First-principles data

[DFT (PBEsol)] ZnNaO4 (P2/m): unit cell volume (Z = 1) = 64.18 Å³
[PET-MAD-S 1.6 (machine-learned potential)] Ru5Pt2 (Immm): unit cell volume (14 atoms) = 196.5 Å³, volume per atom = 14.03 Å³